{"compound": "tetragonal Co4InMn2Sb", "space_group": "P4/mmm", "system": "transition: Curie", "method": "PBE linear response", "linear-response Curie–Weiss temperature Θ_CW [K]": 798, "magnon bandwidth from linear-response theory [meV]": 563, "D_sw (linear response) [meV Å²]": 635}
{"compound": "orthorhombic Cl6MnRb2Ti", "space_group": "Pmma", "system": "transition: Néel", "method": "r2SCAN linear response", "linear-response Curie–Weiss temperature Θ_CW [K]": -237}
{"compound": "tetragonal Mn2Pt5Zn", "space_group": "P4/mmm", "system": "transition: Néel", "method": "PBE linear response", "linear-response Curie–Weiss temperature Θ_CW [K]": -1107}